DFT results

crystal	space group	theory	weight gain in the first step of magnesium uptake [%]
YO	Fm-3m	r²SCAN	7.7